Computed values

## CaBi₁₅Ti₁₂O₄₈ (P1)
DFT-HSE06 results
computed E_g (with SOC): 0.89 eV